{"formula": "ZnMn2O3", "sg": "Cmc21, #36", "xc": "r²SCAN", "unit-cell volume [Å³]": 301.9, "number of atoms in the cell": 24, "volume per atom [Å³]": 12.58}
{"formula": "lutetium scandate", "sg": "P3m1, #156", "xc": "PBEsol", "unit-cell volume (Z = 1) [Å³]": 57.73}